Simulation summary

V4IrPtB4 (space group Immm, no. 71) was studied in r2SCAN, where its shear modulus equals 132 GPa and its Young's modulus equals 342 GPa.

MnP-type nickel monogermanide was studied in r2SCAN, where its shear modulus equals 71.2 GPa and its Young's modulus equals 184 GPa.

Within r2SCAN, CoRhO3 (space group R-3, no. 148) is found to have a shear modulus of 137 GPa and a Young's modulus of 351 GPa.

Ta2CoRu (space group Fm-3m, no. 225) was studied in r2SCAN, where its shear modulus equals 70 GPa and its Young's modulus equals 192 GPa.

Os2B3 (space group P6_3/mmc, no. 194) was studied in PBE, where its shear modulus equals 202 GPa and its Young's modulus equals 506 GPa.

Within PBE, YCoO3 (space group Pnma) is found to have a shear modulus of 93 GPa and a Young's modulus of 241 GPa.

HfZrCo6B4 (space group P6/mmm) was studied in r2SCAN, where its shear modulus equals 158.8 GPa and its Young's modulus equals 396 GPa.

GaAl3O6 (space group R3) was studied in r2SCAN, where its shear modulus equals 146 GPa and its Young's modulus equals 367 GPa.

Within r2SCAN, Ta2N (tantalum heminitride) (space group P-3m1, no. 164) is found to have a shear modulus of 120 GPa and a Young's modulus of 316 GPa. Measurements on Ta2N (P63/mmc) find a Young's modulus of 350 GPa (as-sputtered, less dense than annealed film, on sapphire, nanoindentation).

KPd2Ge2 (space group I4/mmm) was studied in r2SCAN, where its shear modulus equals 22 GPa and its Young's modulus equals 55 GPa.

KTaSe2 (space group P6_3/mmc, no. 194) was studied in r2SCAN, where its shear modulus equals 44 GPa and its Young's modulus equals 108 GPa.

KAg2SiTe4 (space group I-42m, no. 121) was studied in r2SCAN, where its shear modulus equals 10 GPa and its Young's modulus equals 28 GPa.

Within r2SCAN, Li2B4O7 (dilithium tetraborate) (space group C2, no. 5) is found to have a shear modulus of 36 GPa and a Young's modulus of 89 GPa.

YNiSn (space group Pnma, no. 62) was studied in r2SCAN, where its shear modulus equals 47 GPa and its Young's modulus equals 122 GPa.

Ca2BiVO6 (space group Cmc2_1, no. 36) was studied in r2SCAN, where its shear modulus equals 31.5 GPa and its Young's modulus equals 82 GPa.

NdMo2SiC (space group Cmcm, no. 63) was studied in PBE, where its shear modulus equals 67 GPa and its Young's modulus equals 177 GPa.

ScBeGa (space group P6_3/mmc, no. 194) was studied in r2SCAN, where its shear modulus equals 83.4 GPa and its Young's modulus equals 194 GPa.

Within r2SCAN, Na5P3O10 (space group C2/c) is found to have a shear modulus of 24.2 GPa and a Young's modulus of 62 GPa.

YOs4B4 (space group P4_2/nmc, no. 137) was studied in PBE, where its shear modulus equals 101 GPa and its Young's modulus equals 270 GPa.

Within r2SCAN, TiNiP (space group P63/mmc) (no spin) is found to have a shear modulus of 84 GPa and a Young's modulus of 219 GPa.

Within PBE, arsenopyrite-type FeSbS is found to have a shear modulus of 96 GPa and a Young's modulus of 227 GPa.

TiNi2Zn (space group Fm-3m, no. 225) was studied in r2SCAN, where its shear modulus equals 60.1 GPa and its Young's modulus equals 162 GPa.

Mn2NiCuAs2 (space group Pmn2_1, no. 31) was studied in r2SCAN, where its shear modulus equals 33.6 GPa and its Young's modulus equals 90.9 GPa.

Within r2SCAN, CeNbO4 (cerium orthoniobate) (space group C2/c, no. 15) is found to have a shear modulus of 47 GPa and a Young's modulus of 125 GPa.